According to r2SCAN+rVV10, Hg3S2I2 in Imma has an electron density of states mass of 0.24 m_e, an effective density of conduction states at 300 K of 3e+18 per cm³, a distance to the next conduction band of 0.77 eV, a hole mass of 3.5 m_e, a hole density of states mass of 3.8 m_e and an effective density of valence states at 300 K of 1.9e+20 per cm³.
According to r2SCAN+rVV10 with HSE06 band edges, Pn-3m Cu2O(110) on Fm-3m PbSe(110) has a conduction offset (film less substrate) of 1.45 eV.
At the r2SCAN+rVV10 level, MnCrTe4 in P2/m shows a mean Bader charge (Mn) of 0.83 e, a mean Bader charge (Cr) of 0.95 e and a mean Bader charge (Te) of -0.45 e.
According to SevenNet-l3i5 (machine-learned potential), Au7Zn2 in P-31m has a volume of 17.4 Å³/atom.